Calculated properties

vdW-DF3-opt2 gives beta-NaBH4 (P4_2/nmc, #137) (remark: in the model cell's axes, which needn't be the real crystal's) a C11 of 44.3 GPa, a C12 of 9.1 GPa, a C13 of 11.7 GPa, a C33 of 49.3 GPa, a C44 of 9.5 GPa and a C66 of 9.4 GPa. GGA-PBEsol gives TiNb2Pt4Al (R-3m, #166) (remark: doubtful: the cell is unstable against strain in DFT) a C11 of 301.8 GPa, a C12 of 238.2 GPa, a C13 of 121.7 GPa, a C33 of 351.1 GPa and a C44 of 28.46 GPa. r²SCAN gives BaB6 (Pm-3m, #221) a C11 of 395 GPa, a C12 of 26.8 GPa, a C13 of 26.8 GPa and a C33 of 395 GPa. r²SCAN gives Sr2MnTaO6 (Fm-3m, #225) (remark: doubtful: the cell is unstable against strain in DFT) a C11 of 96.92 GPa, a C12 of 211.3 GPa and a C44 of 98.17 GPa. PET-MAD-S 1.6 (machine-learned potential) gives ZrTaSi (P4/nmm, #129) a C11 of 162.7 GPa, a C12 of 182.1 GPa, a C13 of 64.29 GPa, a C33 of 307.2 GPa and a C44 of 79.50 GPa. SevenNet-l3i5 (machine-learned potential) predicts that PdNiSn2 (P4mm) has a C11 of 114.3 GPa, a C12 of 114.2 GPa, a C13 of 92.03 GPa, a C33 of 208.4 GPa and a C44 of -106.5 GPa. MACE-MPA-0 (machine-learned potential) predicts that TaTi3 (I4/mmm, #139) (remark: doubtful: it relaxed to a cell whose proportions differ from the given one's by over 8%) has a C11 of 112.0 GPa, a C12 of 149.5 GPa, a C13 of 128.3 GPa, a C33 of 189.3 GPa and a C44 of 54.93 GPa. PBE0 gives inverse spinel MgIn2S4 (Imma, #74) (remark: in the model cell's axes, which needn't be the real crystal's) a C11 of 130 GPa, a C12 of 38.5 GPa, a C13 of 65.0 GPa, a C33 of 98.8 GPa, a C44 of 42.2 GPa and a C66 of 16.9 GPa. HSE predicts that AgSnSb (F-43m, #216) has a C11 of 90.83 GPa, a C12 of 46.17 GPa and a C44 of -1.54 GPa. PET-OMAD-S (machine-learned potential) predicts that Zr3Pb (P63/mmc) (remark: doubtful: the cell is unstable against strain in DFT) has a C11 of 88.44 GPa, a C12 of 146.0 GPa, a C13 of 65.84 GPa, a C33 of 172.7 GPa and a C44 of 29.48 GPa. r²SCAN gives Fe2RuCd3 (P4/mmm, #123) (remark: doubtful: the cell is unstable against strain in DFT) a C11 of 46.98 GPa, a C12 of 67.08 GPa, a C13 of 133.0 GPa, a C33 of 176.0 GPa and a C44 of 51.45 GPa. r²SCANh gives inverse spinel MgFe2O4 (Imma, #74) (remark: in the model cell's axes, which needn't be the real crystal's) a C11 of 318 GPa, a C12 of 109 GPa, a C13 of 141 GPa, a C33 of 279 GPa, a C44 of 103 GPa and a C66 of 65.3 GPa. GGA-PBEsol gives TiNbSi (P4/nmm, #129) (remark: doubtful: the cell is unstable against strain in DFT) a C11 of 175.9 GPa, a C12 of 204.3 GPa, a C13 of 79.13 GPa, a C33 of 355.3 GPa and a C44 of 70.76 GPa. GGA-PBEsol gives Sc2Pt6B (Fm-3m) (remark: doubtful: the cell is unstable against strain in DFT) a C11 of 268.4 GPa, a C12 of 199.4 GPa and a C44 of -75.54 GPa. PET-OMat-S (machine-learned potential) predicts that InTa3B8 (P6/mmm, #191) has a C11 of 473.6 GPa, a C12 of 42.20 GPa, a C13 of 65.61 GPa, a C33 of 210.7 GPa and a C44 of -21.35 GPa.